First-principles data

Calculations on Ba2LaSbO6 (C2/m) with r²SCAN yield a volume of the unit cell of 323.2 Å³ and a number of formula units Z of 2. With r²SCAN+U, we obtain for MgNi2Fe3Sb(PO4)6 (P1) a volume of the unit cell (Z = 1) of 448.1 Å³. Calculations on hcp Cu with GFN1-xTB (tight binding) yield a volume of the unit cell of 28.01 Å³, a number of atoms in the cell of 2 and a volume per atom of 14.00 Å³. Calculations on Ba3CoO5 (I4/mcm) with r²SCAN+U yield a volume of the unit cell (Z = 4) of 618.1 Å³. With optB88-vdW, we obtain for Cd2Sn2S3Te (P3m1) a volume of the unit cell of 246.8 Å³, a number of formula units Z of 1 and a volume per atom of 30.85 Å³. Calculations on β-ZrSi (Cmcm) with HSE06 yield a volume of the unit cell of 139.6 Å³ and a number of formula units Z of 4. With r²SCAN, we obtain for Y2CuSi (P21/m) a volume of the unit cell of 176.2 Å³ and a number of atoms in the cell of 8. With HSE06, we obtain for Ti2BiSb3 (Fmm2) a volume of the unit cell (24 atoms) of 523.0 Å³. Calculations on Mn3Fe (P63/mmc) with MEAM (force field) yield a volume of the unit cell of 97.93 Å³, a number of formula units Z of 2 and a volume per atom of 12.24 Å³. Calculations on In2Ga3Sb5 (R3m) with r²SCAN yield a volume of the unit cell (hexagonal axes, 30 atoms) of 941.6 Å³. With r²SCAN, we obtain for Mn3Rh13 (Im-3m) a volume of the unit cell (Z = 2) of 440.0 Å³ and a volume per atom of 13.75 Å³. With WC, we obtain for LiBiO3 (R-3c) a volume of the unit cell (hexagonal axes) of 370.3 Å³ and a number of formula units Z of 6. With r²SCAN, we obtain for La4NiN4 (I4/mmm) a volume of the unit cell (18 atoms) of 319.7 Å³. With r²SCAN, we obtain for Sr2Hg2PAs (P-6m2) a volume of the unit cell of 159.1 Å³ and a number of atoms in the cell of 6. Calculations on ScCoSb (P63mc) with r²SCAN yield a volume of the unit cell (6 atoms) of 109.0 Å³ and a volume per atom of 18.17 Å³. With r²SCAN, we obtain for Pb2HfZrO6 (Cm) a volume of the unit cell of 290.2 Å³, a number of formula units Z of 2 and a volume per atom of 14.51 Å³. With r²SCAN+rVV10, we obtain for Dy2MgO2Cl4 (P-4m2) a volume of the unit cell (9 atoms) of 181.3 Å³ and a volume per atom of 20.15 Å³. Calculations on TaWMo2Co12 (P-6m2) with PET-OMat-S (machine-learned potential) yield a volume of the unit cell of 185.6 Å³, a number of atoms in the cell of 16 and a volume per atom of 11.60 Å³. Calculations on K2RuO3 (Cmcm) with r²SCAN yield a volume of the unit cell (Z = 4) of 396.7 Å³. Calculations on Ni3ZnO7 (R-3) with PBEsol yield a volume of the unit cell (hexagonal axes) of 661.8 Å³, a number of atoms in the cell of 66 and a volume per atom of 10.03 Å³. Calculations on TaSnC2 (P-4m2) with MACE-MPA-0 (machine-learned potential) yield a volume of the unit cell of 62.58 Å³, a number of formula units Z of 1 and a volume per atom of 15.65 Å³. With PET-OMat-S (machine-learned potential), we obtain for half-Heusler NiTiSb a volume of the unit cell (12 atoms) of 210.3 Å³. With r²SCAN+SOC, we obtain for Ti6AlSb2 (P-62m) a volume of the unit cell of 164.9 Å³ and a number of formula units Z of 1. With PBEsol, we obtain for AcHgTl (P63mc) a volume of the unit cell (6 atoms) of 177.0 Å³.